According to r²SCAN, Y2CuP2O (space group C2/m) has a magnetic moment of 0.00 μB/formula unit. At the r2SCAN+rVV10 level, dysprosium metaborate (space group C2) (remark: 4f moments left out) shows a magnetic moment of 0.00 μB/formula unit. According to LAK, FeIr2NbO8 (space group Imm2) has a magnetic moment of 0.09 μB/formula unit. According to WC, MnFe2PdNi8 (space group P4mm) (remark: another spin order may be lower) has a magnetic moment of 14.51 μB/formula unit. At the r2SCAN+rVV10 level, SrCu2GeSe4 (space group Ama2) shows a magnetic moment of 0.00 μB/formula unit. At the r2SCAN+rVV10 level, In5Te (space group P-1) shows a magnetic moment of 0.00 μB/formula unit. According to r2SCAN+rVV10, silver bismuth ditelluride (space group R-3m) has a magnetic moment of 0.00 μB/formula unit. At the r²SCAN level, TaMnAl (space group Cmcm) shows a magnetic moment of 0.00 μB/formula unit. At the r2SCAN+U+rVV10 level, dimolybdenum trioxide (space group R-3c) shows a magnetic moment of 0.00 μB/formula unit. According to r²SCAN, LaRhGe2 (space group Cmcm) has a magnetic moment of 0.00 μB/formula unit. According to r²SCAN, MoNi14Si (space group P4/mmm) (remark: the magnetic order is undecided) has a magnetic moment of 0.00 μB/formula unit. At the GGA-PBEsol level, HfTi5C5 (space group C2/m) shows a magnetic moment of 0.00 μB/formula unit. According to r2SCAN+rVV10, B20 PtAl (space group P2_13) has a magnetic moment of 0.00 μB/formula unit. At the r²SCAN level, LaSnF7 (space group Pmmn) shows a magnetic moment of 0.00 μB/formula unit. At the PBE+D2 level, MnCoOS (space group Cm) shows a magnetic moment of 0.00 μB/formula unit. According to r²SCAN, CuSe (space group F-43m) has a magnetic moment of 0.00 μB/formula unit.